Calculated properties

* CeCm4N5 [#166]: DFT (r2SCAN) color coordinate L* 61, colour parameter a* 4, CIELAB b* 2, C*ab 4
* Ag4SbSe4 [#12]: r2SCAN+rVV10 color coordinate L* 70, colour parameter a* -1, CIELAB b* -3, C*ab 3